We ran r2SCAN meta-GGA on In2 Mg1 Se4 (P-42m) (remark: without LO-TO splitting) and found that its highest-frequency Γ mode without LO–TO splitting is 291 cm-1.
We ran r²SCAN+rVV10 with HSE06 band edges on a MgMoN2(10-12)/BaSrTi2O6(110) [perovskite (100)] heterostructure and found that its valence-band edge of MgMoN2 above that of BaSrTi2O6 is 3.27 eV and its conduction-band edge of MgMoN2 above that of BaSrTi2O6 is 1.24 eV.
We ran r²SCAN+rVV10 on C30H24MnN4O8 (P-1) and found that its E_hull is 171 meV per atom, its E_coh per atom is 5.27 eV/atom and its theoretical density is 1.61 g/cc.
We ran r2SCAN meta-GGA on S4 Tl1 Y6 (Cmcm) and found that its formation energy from the elements is -1.79 eV/atom.
We ran HSE06 hybrid DFT on Ni2 O4 Pd1 (Cmmm) and found that its calculated Eg^dir is 3.32 eV.
We ran r²SCAN+U and HSE06 on laihunite (Fe3Si2O8) and found that its ε(0) is 10.9.
We ran r²SCAN+U on Cs2 F6 Rb1 V1 (R-3m) and found that its total magnetic moment per atom is 0.20 Bohr magnetons per atom.
When Nb1 V2 W2 (R-3m) is calculated with r2SCAN meta-GGA (remark: metallic, and in good metals electrons carry most of the heat), the B/G ratio is 4.52, the vl is 4.93 km/s, the speed of sound (transverse waves) is 2.04 km/s, the average sound velocity is 2.31 km/s, the T_Debye is 277 K and the minimum lattice contribution to the thermal conductivity is 0.82 W/(m·K).